Computed values

orthorhombic Fe5CoGa2 (space group Pbam, no. 55) by r2SCAN => mean atomic volume 12.1 A^3/atom
Ti6NbRh5 (space group Immm) by r2SCAN => free-carrier plasma frequency 3.67 eV, Fermi-surface rms average of vF 3.61 ×10⁵ m/s, ρ0 × λ 14.0 ×10⁻¹⁶ Ω m², smallest intraband plasma frequency 2.92 eV, maximum Drude plasma frequency 4.61 eV, resistivity scaling figure of merit ρλ for the best axis 8.84 ×10⁻¹⁶ Ω m²
Al11O15N (space group P1) by Boltzmann equation in r2SCAN => wave-like tunneling fraction of the lattice thermal conductivity at 300 K from the Boltzmann transport equation with r2SCAN 2.63 %, highest-to-lowest directional ratio of lattice thermal conductivity κl at 300 K obtained by solving the BTE with r2SCAN force constants 1.16, lowest principal lattice thermal conductivity at 300 K from the phonon Boltzmann equation with r2SCAN force constants 26.07 W/m-K, average frequency-normalised phonon linewidth at 300 K (Boltzmann transport, r2SCAN) 0.72 %, directionally averaged lattice contribution to the thermal conductivity at 300 K (DFT, r2SCAN) 28.5 W/m-K
D019 WCo3, no spin by LDA (VWN) (remark: doubtful: it includes the strain energy of another functional's geometry) => total energy with respect to the ferromagnetically initialised solution -1.25 meV per Co atom
tetragonal ZrFeNiSi2 (space group I-4m2, no. 119) by r2SCAN => maximum spin moment within an atomic sphere 1.34 Bohr magnetons
interface between NiAl(110) and VN(110) by r2SCAN+rVV10 => work of separation 3.13 J m⁻², Wad (capped at 2γ_metal) 3.13 J m⁻², wetting angle θ 56 °, metal–substrate distance 1.94 Å
C2/m TaAs2(10-1) on Fm-3m Cu(111) by r2SCAN+rVV10 => work of separation 1.98 J m⁻², d_min (film–substrate) 2.29 Å, contact potential difference V_CPD 0.0314 eV
rhombohedral MgPtO3 (space group R3c, no. 161), conduction-band electrons by r2SCAN with spin–orbit coupling (remark: The undoped crystal's own electrons and holes change the coefficient by 10 μV/K or more up to 10¹⁸ per cm³ at 900 K, and the second set's often at heavier doping and lower temperature too. Those values hang on the gap, and on giving electrons and holes the same relaxation time. r2SCAN usually makes a gap too narrow. HSE06 gives these bands a gap of 2.71 eV) => thermopower at 300 K for a doping level of 1e+18 cm⁻³ -717 μV K⁻¹, thermopower at 300 K for a doping level of 1e+19 cm⁻³ -519 μV K⁻¹, thermopower at 300 K for a doping level of 1e+20 cm⁻³ -323 μV K⁻¹, thermopower at 300 K for a doping level of 1e+21 cm⁻³ -142 μV K⁻¹
monoclinic Sc2Ti2N3 (space group C2/m, no. 12) by r2SCAN => average atomic basin volume of scandium from Bader analysis 9.8 Å³, average atomic basin volume of titanium from Bader analysis 12.7 Å³, average atomic basin volume of nitrogen from Bader analysis 13.0 Å³
low-temperature LiGaSi2O6 clinopyroxene by r2SCAN => me* (3° from [101]) 0.44 mₑ, electron effective mass along [010] 0.46 mₑ, electron effective mass in a direction tilted 23 degrees from the c axis 0.51 mₑ
monoclinic LaAlTe3 (space group C2/m, no. 12), at 300 K by r2SCAN+rVV10 => lattice thermal conductivity along the a axis within a single 100 nm grain 0.96 W/m-K, intragrain lattice thermal conductivity along b for a grain size of 100 nm 1.2 W/m-K, κL ∥ c (within one 100 nm grain) 1.2 W/m-K
rhombohedral Sm2Nb2O7 (space group R3m, no. 160) by r2SCAN => mean atomic volume 12.8 A^3/atom
Ti8NiHg3 (space group P4/mmm) by LDA (remark: doubtful: it includes the strain energy of another functional's geometry) => formation enthalpy -0.29 eV atom⁻¹
CuAl(Te0.75S0.25)2 (space group I-42d, no. 122), substitutionally disordered alloy by HSE06 => theoretical band gap with SOC 1.93 eV, theoretical band-gap bowing 2.45 eV, band gap bowing with SOC 2.35 eV
hexagonal Hg (space group P6/mmm, no. 191) by r2SCAN => Hg 5d PDOS at EF (states/eV/Hg atom) 0.002
tetragonal V3PdAu (space group I4mm, no. 107) by r2SCAN with spin–orbit coupling => orbital magnetic moment of palladium with spins along c 0.003 Bohr magnetons, m_orb(Pd) for M ∥ [1 −1 0] 0.000 Bohr magnetons
tetragonal SrPd4Ga2 (space group P42/mnm, no. 136) by r2SCAN => color coordinate L* 81, CIE 1976 a* coordinate 0.00, colour coordinate b* 2, CIELAB chroma 2
ScInS2 (space group R-3m), Zr on Sc's site by HSE06 => (+1/0) thermodynamic transition level above the valence band edge 0.83 eV, (+1/0) thermodynamic transition level below the conduction band edge 0.00 eV
cubic ScMgNiIr (space group F-43m, no. 216) by r2SCAN => intensity reflection coefficient at 450 nm 38 %, intensity reflection coefficient at 550 nm 49 %, intensity reflection coefficient at 633 nm 64 %, intensity reflection coefficient at 650 nm 66 %
triclinic C15H7FO2 (space group P-1, no. 2) by r2SCAN with spin–orbit coupling => SOC-induced valence-band spin splitting 0.00 meV, k-linear spin-splitting coefficient of the valence band 0.00 eV Å, conduction-band spin splitting Δc 0.00 meV, k-linear conduction-band spin-splitting coefficient 0.00 eV Å
Sr2BiNiO6 (space group I4/m) by PBEsol+U => maximum polar-mode LO frequency ωLO 617 cm^-1
monoclinic InSeS (space group P21/c, no. 14), conduction-band electrons by HSE06 with spin–orbit coupling => thermopower at 900 K for a doping level of 1e+18 cm⁻³ -624 μV K⁻¹, thermopower at 900 K for a doping level of 1e+19 cm⁻³ -426 μV K⁻¹, thermopower at 900 K for a doping level of 1e+20 cm⁻³ -234 μV K⁻¹, thermopower at 900 K for a doping level of 1e+21 cm⁻³ -74 μV K⁻¹
orthorhombic Bi3RhO7 (space group C2221, no. 20), (111) surface plane, O-terminated, with O and Rh beneath by r2SCAN => WF 5.60 eV
monoclinic TiSn3S6Se2 (space group C2/m, no. 12) by PET-OMat-S (machine-learned potential) => frequency of the lowest Γ-point optical mode (negative values denote imaginary frequencies) 22.94 cm^-1
orthorhombic Y3IrO7 (space group Cmcm, no. 63) by r2SCAN => ratio of bulk to shear moduli (K/G) 2.52, compressional wave velocity 6.37 km s⁻¹, sound velocity vT (shear mode) 3.24 km s⁻¹, mean sound velocity vm 3.64 km s⁻¹, Debye characteristic temperature 461 K, glass limit of κ_lat 1.3 W/m-K
monoclinic CsAuSeS (space group P2/m, no. 10), 4 + 4 superlattice by PBEsol => mean atomic volume 30.0 A^3/atom
tetragonal SrAuIn5 (space group P4/mmm, no. 123) by r2SCAN => shear modulus μ 17.7 GPa, Young's modulus E 47.4 GPa, Poisson's ratio ν 0.34, crystal density 7.82 g cm⁻³, bulk modulus B 48.8 GPa, elastic anisotropy index Aᵁ 0.67
tetragonal La4Co (space group I41/amd, no. 141) by r2SCAN => elastic stiffness constant C11 51.9 GPa, elastic stiffness constant C12 27.4 GPa, elastic stiffness constant C13 17.5 GPa, elastic stiffness constant C33 43.6 GPa, elastic stiffness constant C44 12.3 GPa, elastic stiffness constant C66 14.9 GPa
trigonal YScAlN3 (space group P3m1, no. 156), +0.8% uniaxial strain along [1-100] by LC-ωPBE => theoretical band gap Eg 6.16 eV
monoclinic MnNi3Ga (space group C2/c, no. 15) by r2SCAN => mean atomic volume 11.6 A^3/atom
Li4P2O7 (space group P21/c) by r2SCAN => elastic stiffness constant C44 31.7 GPa, elastic stiffness constant C55 47.5 GPa, elastic stiffness constant C66 23.2 GPa, elastic stiffness constant C15 3.0 GPa, elastic stiffness constant C25 -0.4 GPa, elastic stiffness constant C35 4.4 GPa
orthorhombic PNF2 (space group Cmc21, no. 36), C at the N position (C_N), in the growth that favours it most by r2SCAN+rVV10 with HSE06 band edges => formation energy in the +1 charge state with the Fermi level at the valence band maximum 2.42 eV, formation energy in the 0 charge state with the Fermi level at the valence band maximum 3.08 eV, formation energy in the -1 charge state with the Fermi level at the valence band maximum 6.66 eV